Computed values

| compound | space group | case | method | result | experimental value |
|---|---|---|---|---|---|
| RbEu3F10 | Fm-3m, cubic | - | r²SCAN and HSE06 | ν of the strongest IR band 241 cm⁻¹; IIR of the strongest band 1544 km/mol; infrared intensity sum 4101 km/mol; largest ωLO among the polar modes 518 cm⁻¹ | - |
| SrSnSe2 | Pmn21 | - | r²SCAN+rVV10 shifted to the HSE06 gap | refractive index extrapolated to infinite wavelength 3.37; ε_inf 11.3; optical constant n at 589 nm 3.98; double refraction at long wavelengths 0.716; double refraction for 589 nm light 0.977; direct-transition absorption onset at α = 1 × 10⁴ cm⁻¹ 1.00 eV | - |
| ScHfZnCd | P4mm | - | r²SCAN+rVV10 | atomic volume 19.4 Å³/atom | - |
| SrZn2F6 | P-31m, trigonal | under uniaxial strain of -2% in the [1-100] direction | PBEsol | softest optical mode frequency at q = 0 (negative if unstable) 94.77 cm⁻¹; mean high-frequency relative permittivity 2.321; directionally averaged long-wavelength refractive index 1.524 | - |
| iron(III) oxide (Fe2O3) | Ia-3, cubic | - | PBEsol+DMFT at 600 K | spectral weight on magnetic ions normalised to the total at the poorer edge of the DMFT energy gap, assigned 0 if there is no gap or a broad band sets it 40 % | - |
| Gd2CN2O2 | P-3m1, trigonal | - | PBEsol | largest local magnetic moment (spin contribution) 6.780 μB | - |
| tetragonal scheelite BVO | - | (001) biaxial strain, ε = -1% | r2SCAN | cell length a 5.070 Å; unit-cell parameter c 11.75 Å; mass per unit volume 7.122 g/cm^3; mean nearest-neighbour (NN) spacing 1.835 Å; shortest center-to-vertex distance in the O coordination polyhedron 1.720 Å; longest O–neighbour distance in the first coordination sphere 1.720 Å | unstrained BiVO4 (pucherite, Pbcn): density 6.63 g/cm³ (calculated from unit cell, X-ray); unstrained BiVO4 (tetragonal scheelite type, I41/a): a = 5.147, c = 11.722 Å |
| Yb(CH3ON)2(HCO2)3 | C2 | - | r2SCAN | net magnetization 0.04 μB per atom | - |
| Ba12Cl5F19 | P-62m, hexagonal | - | r2SCAN | Fröhlich coupling constant α for electrons 4.66; e⁻ polaron binding energy 175 meV; m*_pol (electron) 2.4 m_0; Fröhlich coupling constant α for holes 21.2; effective longitudinal optical phonon frequency 35 meV | - |
| Co3NiSi8 | Pm-3m, cubic | - | r²SCAN, harmonic | ω_max (r2SCAN) 415 cm⁻¹; minimum r2SCAN phonon frequency at cell-doubling zone-boundary points (negative if imaginary) 115 cm⁻¹; ω_upper/ω_lower of the lowest phonon gap (r2SCAN, 1 if none) 1; harmonic ρc_v(298 K) from r2SCAN 2.754 MJ/(m³·K) | - |
| LiTi8O16 | P1, triclinic | - | r²SCAN+U | average QTAIM charge of Li 0.88 e; average QTAIM charge of Ti 2.36 e; average QTAIM charge of O -1.24 e | - |
| thortveitite (Sc2Si2O7) | C2/m | +2.4% biaxial strain in the (001) plane, other dimensions held | PBEsol | calculated E_gap 4.21 eV | - |